{"compound": "C6H24Ba2N2NiO24", "space_group": "P-1, #2", "method": "r2SCAN+U+rVV10", "cell volume V [Å³]": 552.2, "number of formula units Z": 1, "volume per atom [Å³]": 9.360}
{"compound": "Hf6NiGe2", "space_group": "P-62m, #189", "method": "DFT-LDA", "cell volume V (9 atoms) [Å³]": 161.9, "volume per atom [Å³]": 17.99}
{"compound": "Ba3Pt7B2", "space_group": "R-3m, #166", "method": "r2SCAN meta-GGA", "cell volume V (hexagonal axes, Z = 3) [Å³]": 667.1}
{"compound": "Ag2MgGeS4", "space_group": "I-42m, #121", "method": "HSE06 hybrid DFT", "cell volume V [Å³]": 315.2, "number of atoms in the cell": 16}
{"compound": "Ga3AsPSb", "space_group": "P1, #1", "method": "DFT (PBEsol)", "cell volume V (Z = 1) [Å³]": 141.1}
{"compound": "BiSbTe5", "space_group": "Cm, #8", "method": "rev-vdW-DF2", "cell volume V [Å³]": 500.1, "number of atoms in the cell": 14}
{"compound": "TbRhSi3", "space_group": "I4mm, #107", "method": "r2SCAN meta-GGA", "cell volume V (10 atoms) [Å³]": 168.6, "volume per atom [Å³]": 16.86}
{"compound": "gamma-TiAl", "method": "r2SCAN meta-GGA", "cell volume V (Z = 1) [Å³]": 32.18}
{"compound": "NaBrO3", "space_group": "P213, #198", "method": "revTPSS", "cell volume V (Z = 4) [Å³]": 311.4, "volume per atom [Å³]": 15.57}
{"compound": "K2InBiI6", "space_group": "R3, #146", "method": "DFT (PBEsol)", "cell volume V (hexagonal axes, Z = 3) [Å³]": 1359}
{"compound": "InGa2AlO6", "space_group": "R-3", "method": "DFT (PBEsol)", "cell volume V (hexagonal axes) [Å³]": 316.5, "number of atoms in the cell": 30, "volume per atom [Å³]": 10.55}
{"compound": "CaMn2Ge2", "space_group": "I4/mmm, #139", "method": "CHGNet 0.3.0 (machine-learned potential)", "cell volume V [Å³]": 175.0, "number of atoms in the cell": 10}
{"compound": "Cs2KInF4", "space_group": "Cm, #8", "method": "HSE06 hybrid DFT", "cell volume V (16 atoms) [Å³]": 413.4}
{"compound": "cubic perovskite CsCdF3", "method": "r2SCAN meta-GGA", "cell volume V [Å³]": 90.37, "number of formula units Z": 1, "volume per atom [Å³]": 18.07}
{"compound": "LaPtSb", "space_group": "F-43m, #216", "method": "PET-OMat-S (machine-learned potential)", "cell volume V (Z = 4) [Å³]": 323.1, "volume per atom [Å³]": 26.92}
{"compound": "YGa4N5", "space_group": "I4/m, #87", "method": "PET-OMAD-S+D3(BJ) (machine-learned potential)", "cell volume V (Z = 2) [Å³]": 206.2, "volume per atom [Å³]": 10.31}
{"compound": "CaB2C2", "space_group": "Pbam, #55", "method": "HSE06 hybrid DFT", "cell volume V [Å³]": 218.4, "number of atoms in the cell": 20}
{"compound": "Rb2MgIBr3", "space_group": "C2/m, #12", "method": "r2SCAN meta-GGA", "cell volume V [Å³]": 526.6, "number of atoms in the cell": 14, "volume per atom [Å³]": 37.61}
{"compound": "BaGa2O3S", "space_group": "Imm2, #44", "method": "r2SCAN meta-GGA", "cell volume V [Å³]": 489.2, "number of atoms in the cell": 28, "volume per atom [Å³]": 17.47}
{"compound": "Zr6Zn5Ga", "space_group": "Immm, #71", "method": "r2SCAN meta-GGA", "cell volume V (Z = 2) [Å³]": 442.1}
{"compound": "SrCa2PbBr8", "space_group": "P2/m, #10", "method": "r2SCAN+rVV10", "cell volume V [Å³]": 411.8, "number of formula units Z": 1}
{"compound": "Sc2Zr3N4", "space_group": "P-3m1, #164", "method": "DFT (PBEsol)", "cell volume V (9 atoms) [Å³]": 115.4}
{"compound": "PbSi3", "space_group": "C2/m, #12", "method": "r2SCAN meta-GGA", "cell volume V (Z = 4) [Å³]": 386.7, "volume per atom [Å³]": 24.17}
{"compound": "Hf2ZrCoCu2Al3", "space_group": "Amm2, #38", "method": "r2SCAN meta-GGA", "cell volume V [Å³]": 286.8, "number of formula units Z": 2}
{"compound": "Sc5Al2N7", "space_group": "C2/m, #12", "method": "MACE-MPA-0 (machine-learned potential)", "cell volume V [Å³]": 298.5, "number of atoms in the cell": 28}
{"compound": "TaMoCo3Al3", "space_group": "Pmm2, #25", "method": "r2SCAN meta-GGA", "cell volume V (Z = 1) [Å³]": 109.0}
{"compound": "Si2CGe", "space_group": "P3m1", "method": "revPBE", "cell volume V (16 atoms) [Å³]": 255.0, "volume per atom [Å³]": 15.94}
{"compound": "LaCoPt4", "space_group": "P6/mmm, #191", "method": "DFT (PBEsol)", "cell volume V (12 atoms) [Å³]": 208.3, "volume per atom [Å³]": 17.36}
{"compound": "Pd2Cu", "space_group": "I4/mmm, #139", "method": "EAM (force field)", "cell volume V (Z = 2) [Å³]": 83.50, "volume per atom [Å³]": 13.92}
{"compound": "NaLiRu2S6", "space_group": "C2, #5", "method": "r2SCAN meta-GGA", "cell volume V (20 atoms) [Å³]": 371.8}
{"compound": "ordered Si0.875Ge0.125", "space_group": "I-42m, #121", "method": "PET-OMat-S (machine-learned potential)", "cell volume V [Å³]": 332.3, "number of atoms in the cell": 16}
{"compound": "MgTeO3", "space_group": "P6322", "method": "r2SCAN+rVV10", "cell volume V (Z = 4) [Å³]": 292.8, "volume per atom [Å³]": 14.64}